{"compound": "tetragonal NaMgAs(001) deposited on orthorhombic SrZnO2(100)", "method": "r²SCAN+rVV10", "ideal work of separation (W_sep) [J m-2]": 0.91, "shortest interatomic distance across the interface [angstrom]": 2.18, "interface dipole barrier [eV]": -0.10}
{"compound": "tetragonal MoSi2(001) deposited on cubic BaS(100)", "method": "r²SCAN+rVV10", "remark": "this method failed a lab check: work of separation", "ideal work of separation (W_sep) [J m-2]": 0.660}